DFT results

Task: estimate the DFT (r2SCAN) result for orthorhombic Ba1 Ge4 Rh2 S6 (Pbca).
Answer: mean energy of the longitudinal polar phonons 28 meV, electronic permittivity behind the polarons 10.20 and static permittivity behind the polarons 17.3